Calculated properties

Calculations on the interface between Tl(0001) and Sr-terminated SrVO3(001) with r²SCAN+rVV10 yield a work of separation of 0.62 J/m², a work of adhesion (at most twice the metal's surface energy) of 0.62 J/m² and a contact angle of 71 degrees. With r²SCAN+rVV10, we obtain for MgO(100) with a Ru5Si3(010) overlayer (remark: this method failed a lab check: work of separation) a work of separation of 0.949 J/m². With r²SCAN+rVV10, we obtain for Bi2S3(100) with a CoAl(110) overlayer (remark: this method failed a lab check: work of separation) a work of separation of 1.25 J/m². With r²SCAN+rVV10, we obtain for SrGeTeO6(11-20) with a Si3Ge(210) [diamond structure (310)] overlayer a work of separation of 2.96 J/m², a shortest distance across of 1.62 Å and an interface dipole of 0.28 eV.